DFT results

copper tungstate (CuWO<sub>4</sub>) (space group P-1) / r2SCAN / elastic stiffness C24: -8.3 GPa / elastic stiffness C25: -6.5 GPa / elastic stiffness C26: -60.1 GPa / elastic stiffness C34: 4.7 GPa / elastic stiffness C35: -9.1 GPa / elastic stiffness C36: -27.3 GPa